DFT results

We ran GGA-PBEsol on the (001) surface of SrPo (Fm-3m) (10.1 Å film) and found that its surface electron affinity is 2.71 eV. We ran r²SCAN+rVV10 on Im-3m Fe(111) on P-3m1 HfTe2(0001) and found that its work of separation is 1.93 J/m², its shortest distance across is 2.55 Å and its contact potential is -1.01 eV. We ran r²SCAN on 99Ru Mössbauer spectroscopy of hexagonal RuZr3Sc3Te2 (P-62m) and found that its isomer shift against Ru metal (Ru) is 0.32 mm/s, its quadrupole coupling (Ru) is 1.33 mm/s, its field gradient Vzz (Ru) is 17.2 ×10²¹ V/m² and its field gradient's asymmetry (Ru) is 0.00. We ran r²SCAN on orthorhombic Al7Zn5La (Imm2) and found that its colour CIELAB (L*) is 92, its colour CIELAB (a*) is 0.00, its colour CIELAB (b*) is 3 and its colour CIELAB (C*) is 3. When Ce2MnO2S2 (C2/m) is calculated with r²SCAN, the largest spin moment within a sphere is 3.90 μB. We ran r²SCAN+rVV10 on B1 lead sulfide and found that its distance to the next valence band is 1.82 eV. We ran r²SCAN on tetragonal AuAgTa (P4/nmm) and found that its states at the Fermi level is 0.35 per eV per atom. We ran r²SCAN on tetragonal gadolinium pyrosilicate (P41212) and found that its hole mass (in the ab plane) is 2.6 m_e and its hole mass (along c) is 39 m_e. We ran HSE on Br on Se's site in In2TeSe4 (I4/m) and found that its transition level above valence band (+1/-1) is 1.48 eV and its transition level below conduction band (+1/-1) is 0.57 eV. We ran r²SCAN on tetragonal Pd2CaGe2 (P4/nmm) and found that its interband ε2 (0.5 eV) is 43, its interband ε2 (0.75 eV) is 61, its interband ε2 (1 eV) is 42, its interband ε2 (1.25 eV) is 30, its interband ε2 (1.5 eV) is 18 and its interband ε2 (2 eV) is 9.9. We ran r²SCAN+U on trigonal OsNiRaO6 (P312) and found that its volume is 15.3 Å³ per atom. When Fm-3m Pt(111) on I4/mmm Ca4Sb2O(001) is calculated with r²SCAN+rVV10 (remark: this method failed a lab check: work of separation), the work of separation is 2.16 J/m². We ran r²SCAN with HSE06 band edges on a Ga-on-La antisite defect in monoclinic GaLa2N3 (C2/c) (at (0.24, 0.21, 0.85), Wyckoff 8f, μi from equilibrium with the crystal's decomposition phases) and found that its formation energy with Fermi level at valence band top (charge -4) is 12.38 eV. Experimentally, ScH3 (hexagonal (hcp metal sublattice)) has a bulk modulus of 103 GPa (pressure derivative 2.6, equation of state fit). When fcc scandium trihydride is calculated with r²SCAN, the shear modulus is 44.3 GPa, the Young's modulus is 118 GPa, the Poisson ratio is 0.33, the density is 2.98 g/cm³, the hydrostatic bulk modulus is 117 GPa and the universal anisotropy index is 6.8. We ran r²SCAN on monoclinic AlGaBaO4 (C2) and found that its energy above hull is 14 meV/atom, its cohesive energy is 5.71 eV/atom and its density is 4.60 g/cm³. We ran r²SCAN+rVV10 on tetragonal MgEuRb2Sb2 (P-4m2) and found that its mean Bader basin volume (Rb) is 33.2 Å³, its mean Bader basin volume (Eu) is 23.4 Å³, its mean Bader basin volume (Mg) is 10.5 Å³ and its mean Bader basin volume (Sb) is 63.5 Å³. We ran r²SCAN on the (11-2) surface of Ni3Pt2B2 (C2/m) (no spin) and found that its work function is 5.38 eV. When orthorhombic ZnCs2Si (Cmcm) (-1% isotropic strain within the (001) plane) is calculated with r²SCAN, the volume is 37.7 Å³ per atom. When a-Si–Ca–O–N (29.9 at.% Si, 7.9 at.% Ca, 51 at.% O and 11.2 at.% N) is calculated with r²SCAN+rVV10 (remark: a learned potential made the glass; this method failed its lab check; its conductivities tend to be low), the Allen-Feldman thermal conductivity (100 K) is 0.419 W/(m K), the Allen-Feldman thermal conductivity (150 K) is 0.588 W/(m K), the Allen-Feldman thermal conductivity (200 K) is 0.705 W/(m K), the Allen-Feldman thermal conductivity (250 K) is 0.789 W/(m K), the Allen-Feldman thermal conductivity (400 K) is 0.939 W/(m K) and the Allen-Feldman thermal conductivity (500 K) is 0.993 W/(m K). When monoclinic GaPt5Sc6 (P2/m) is calculated with r²SCAN (remark: metallic, and in good metals electrons carry most of the heat), the bulk over shear modulus is 3.39, the longitudinal sound speed is 4.26 km/s, the transverse sound speed is 1.96 km/s, the mean sound speed is 2.21 km/s, the Debye temperature is 251 K and the minimum lattice thermal conductivity is 0.66 W/(m K). We ran DFT-LDA on hexagonal MoSnS2Te2 (P-6m2) and found that its theoretical band gap is 0.00 eV. When monoclinic Co2KF6 (C2/m) is calculated with r²SCAN+U shifted to the HSE06 gap, the theoretical onset above band gap is 0.00 eV, the onset of direct absorption at 10 per μm is 0.56 eV and the direct absorption at 589 nm is 0.12 per μm. We ran r²SCAN+rVV10 on rhombohedral PuCaI6 (R-3) and found that its electron mass (in the ab plane) is 9.8 m_e and its electron mass (along c) is 3.2 m_e. We ran r²SCAN on orthorhombic Zr3BN (Cmcm) and found that its mean Bader basin volume (Zr) is 15.0 Å³, its mean Bader basin volume (B) is 17.8 Å³ and its mean Bader basin volume (N) is 12.4 Å³.